Calculated properties

* W2CoPt intermetallic in Pmmm, same cell size and shape as W2IrPt: PBEsol+DMFT electronic specific heat coefficient 16.400 mJ/(mol K²)